Simulation summary

When Cu2FeV3P6O24 in #1 is calculated with r2SCAN+U, the energy above hull (E_hull) is 28 meV atom⁻¹, the density of states at the Fermi level is 0.26 per eV per atom, the bare Sommerfeld coefficient is 22.0 mJ/(mol K²) and the theoretical density is 3.50 g/cm^3.
We ran DFT-r2SCAN on SnAl3Sr2 in #166 and found that its energy above hull (E_hull) is 100 meV atom⁻¹, its cohesive energy per atom is 3.31 eV/atom, its density of states at the Fermi level is 0.43 per eV per atom, its bare Sommerfeld coefficient is 6.00 mJ/(mol K²), its theoretical density is 4.19 g/cm^3 and its E_form (SOC) is -0.369 eV/atom.
When Ga4YLa in #191 is calculated with DFT-r2SCAN, the energy above hull (E_hull) is 3 meV atom⁻¹, the cohesive energy per atom is 4.03 eV/atom, the density of states at the Fermi level is 0.41 per eV per atom, the bare Sommerfeld coefficient is 5.76 mJ/(mol K²) and the theoretical density is 6.28 g/cm^3.
When Al7Pd4Ba3 in #12 is calculated with DFT-r2SCAN, the energy above hull (E_hull) is 103 meV atom⁻¹, the cohesive energy per atom is 3.99 eV/atom, the density of states at the Fermi level is 0.49 per eV per atom, the bare Sommerfeld coefficient is 16.2 mJ/(mol K²) and the theoretical density is 5.31 g/cm^3.